Simulation summary

Compound	Symmetry	Method	Result
C2H6Mg	P21/c, No. 14	r2SCAN+rVV10	cell volume (36 atoms) 301.1 Å³
Mo4HgNa11F22	P1, No. 1	r2SCAN+U	unit cell volume 557.1 Å³; number of formula units Z 1
CdZn3S3Se	R3m	PBEsol	unit cell volume (hexagonal axes, 24 atoms) 511.2 Å³
GaInY2O6	P-6m2, No. 187	MACE-MPA-0 (machine-learned potential)	volume of the conventional unit cell 137.3 Å³; number of formula units Z 1